Simulation summary

r²SCAN+rVV10 predicts that S3Se2Sr6Te in C2/m, monoclinic has a heat capacity Cv at 50 K of 112 J/(mol K), a heat capacity Cv at 100 K of 217 J/(mol K), a heat capacity Cv at 200 K of 275 J/(mol K), a heat capacity Cv at 298 K of 288 J/(mol K), a heat capacity Cv at 600 K of 296 J/(mol K) and a heat capacity Cv at 1000 K of 299 J/(mol K). r2SCAN gives PdSi in P4/nmm a lowest optical-branch frequency at the BZ center (negative for an imaginary mode) of 133.3 cm-1, an isotropically averaged linear thermal expansion coefficient (TEC) at 300 K of 11.83 ×10⁻⁶ K⁻¹, an α⊥c(300 K) of 11.82 ×10⁻⁶ K⁻¹, a CTE ∥ c at 300 K of 11.86 ×10⁻⁶ K⁻¹, a Grüneisen parameter at 300 K of 2.127 and a constant-pressure heat capacity at 300 K of 47.08 J/(mol K). When PdSi (Pnma) is measured, the linear thermal expansion coefficient is 16 10⁻⁶/K. r2SCAN predicts that NiPtSi in Pnma has an energy above the hull (EAH) of 63 meV per atom, an atomization energy per atom of 5.59 eV atom⁻¹, a total DOS at the Fermi energy of 0.54 per eV per atom, an unrenormalized Sommerfeld coefficient γ0 of 3.78 mJ/(mol K²), a crystal density of 11.25 g/cm3 and a formation energy E_f calculated with spin–orbit coupling (SOC) of -0.577 eV atom⁻¹. r²SCAN, harmonic, at constant volume predicts that Al6PtTh in P4/mmm, tetragonal (element: Al) has a CV(298 K) from r2SCAN harmonic phonons of 177.6 J/(mol K).